DFT results

Task: estimate the r²SCAN result for NZP-type RbZr2P3O12 (at T = 300 K).
Answer: phonon frequency below which 50% of the heat is carried for a grain size of 100 nm 116 cm-1

Q: What does r2SCAN+U give for IrMnZnO6 in P-31c (at T = 600 K)?
A: The phonon frequency below which 50% of the heat is carried for a grain size of 100 nm is 80 cm-1 and the phonon frequency below which 90% of the heat is carried for a grain size of 100 nm is 273 cm-1.

Task: estimate the r²SCAN result for NbRhO4 in I4_1md (at T = 300 K).
Answer: phonon frequency below which 50% of the heat is carried for a grain size of 100 nm 124 cm-1 and phonon frequency below which 90% of the heat is carried for a grain size of 100 nm 265 cm-1

Task: estimate the r²SCAN result for AlBeNa3Si2O8 in P2_12_12 (at T = 600 K).
Answer: phonon frequency below which 50% of the heat is carried for a grain size of 100 nm 66 cm-1 and phonon frequency below which 90% of the heat is carried for a grain size of 100 nm 497 cm-1

Q: What does r2SCAN+rVV10 give for MgSb in Pbca (at T = 300 K)?
A: The phonon frequency below which 50% of the heat is carried for a grain size of 100 nm is 41 cm-1 and the phonon frequency below which 90% of the heat is carried for a grain size of 100 nm is 94 cm-1.

Task: estimate the r²SCAN result for UBaO4 in Pbcm (at T = 300 K).
Answer: phonon frequency below which 50% of the heat is carried for a grain size of 100 nm 73 cm-1 and phonon frequency below which 90% of the heat is carried for a grain size of 100 nm 418 cm-1

Q: What does r²SCAN give for CaSeO3 in P21/c (at 300 K)?
A: The phonon frequency below which 50% of the heat is carried for a grain size of 100 nm is 68 cm-1 and the phonon frequency below which 90% of the heat is carried for a grain size of 100 nm is 201 cm-1.

Q: What does r²SCAN give for Ba4Zr3O10 in I4/mmm (at 300 K)?
A: The phonon frequency below which 50% of the heat is carried for a grain size of 100 nm is 136 cm-1 and the phonon frequency below which 90% of the heat is carried for a grain size of 100 nm is 309 cm-1.

Q: What does r²SCAN give for CoNa3O2 in P4_2/mnm (at T = 300 K)?
A: The phonon frequency below which 50% of the heat is carried for a grain size of 100 nm is 59 cm-1 and the phonon frequency below which 90% of the heat is carried for a grain size of 100 nm is 224 cm-1.

Q: What does r²SCAN give for NbBiO4 in C2/c (at T = 300 K)?
A: The phonon frequency below which 50% of the heat is carried for a grain size of 100 nm is 115 cm-1 and the phonon frequency below which 90% of the heat is carried for a grain size of 100 nm is 423 cm-1.

Task: estimate the r2SCAN+rVV10 result for NbBr4 in C2/m (at T = 600 K).
Answer: phonon frequency below which 50% of the heat is carried for a grain size of 100 nm 39 cm-1 and phonon frequency below which 90% of the heat is carried for a grain size of 100 nm 145 cm-1

Q: What does r2SCAN+U give for BaMn2P2O8 in R-3 (at T = 300 K)?
A: The phonon frequency below which 50% of the heat is carried for a grain size of 100 nm is 77 cm-1 and the phonon frequency below which 90% of the heat is carried for a grain size of 100 nm is 301 cm-1.

Task: estimate the r2SCAN+U result for V2SiO4 in Pnma (at 600 K).
Answer: phonon frequency below which 50% of the heat is carried for a grain size of 100 nm 106 cm-1 and phonon frequency below which 90% of the heat is carried for a grain size of 100 nm 258 cm-1

Task: estimate the r2SCAN+rVV10 result for Pt2GeO6 in C2/m (at T = 600 K).
Answer: phonon frequency below which 50% of the heat is carried for a grain size of 100 nm 105 cm-1 and phonon frequency below which 90% of the heat is carried for a grain size of 100 nm 225 cm-1

Task: estimate the r2SCAN+rVV10 result for LuRbS2 in R-3m (at T = 300 K).
Answer: phonon frequency below which 50% of the heat is carried for a grain size of 100 nm 67 cm-1 and phonon frequency below which 90% of the heat is carried for a grain size of 100 nm 121 cm-1

Q: What does r²SCAN give for SnP2O7 in P2_1/c (at T = 600 K)?
A: The phonon frequency below which 50% of the heat is carried for a grain size of 100 nm is 86 cm-1 and the phonon frequency below which 90% of the heat is carried for a grain size of 100 nm is 487 cm-1.

Task: estimate the r²SCAN result for NbCoGe in F-43m (at 600 K).
Answer: phonon frequency below which 50% of the heat is carried for a grain size of 100 nm 153 cm-1 and phonon frequency below which 90% of the heat is carried for a grain size of 100 nm 228 cm-1

Task: estimate the r²SCAN result for monoclinic CuF2 (at T = 300 K).
Answer: phonon frequency below which 50% of the heat is carried for a grain size of 100 nm 92 cm-1 and phonon frequency below which 90% of the heat is carried for a grain size of 100 nm 297 cm-1

Task: estimate the r2SCAN+rVV10 result for Ba2GeTe2S2 in P2_1/m (at T = 600 K).
Answer: phonon frequency below which 50% of the heat is carried for a grain size of 100 nm 32 cm-1 and phonon frequency below which 90% of the heat is carried for a grain size of 100 nm 79 cm-1

Q: What does r²SCAN give for Nb8BaO14 in Pbam (at T = 300 K)?
A: The phonon frequency below which 50% of the heat is carried for a grain size of 100 nm is 77 cm-1 and the phonon frequency below which 90% of the heat is carried for a grain size of 100 nm is 222 cm-1.

Q: What does r²SCAN give for YAu2S4O16 in C2/m (at T = 300 K)?
A: The phonon frequency below which 50% of the heat is carried for a grain size of 100 nm is 53 cm-1 and the phonon frequency below which 90% of the heat is carried for a grain size of 100 nm is 303 cm-1.

Task: estimate the r²SCAN result for GaSr2BaO4F in I4/mcm (at T = 300 K).
Answer: phonon frequency below which 50% of the heat is carried for a grain size of 100 nm 73 cm-1 and phonon frequency below which 90% of the heat is carried for a grain size of 100 nm 253 cm-1

Task: estimate the r2SCAN+U result for CuCr3(PO4)4 in Pm (at 600 K).
Answer: phonon frequency below which 50% of the heat is carried for a grain size of 100 nm 90 cm-1 and phonon frequency below which 90% of the heat is carried for a grain size of 100 nm 184 cm-1

Task: estimate the r2SCAN+U result for RuCoSr3O6 in C2/c (at T = 300 K).
Answer: phonon frequency below which 50% of the heat is carried for a grain size of 100 nm 69 cm-1 and phonon frequency below which 90% of the heat is carried for a grain size of 100 nm 184 cm-1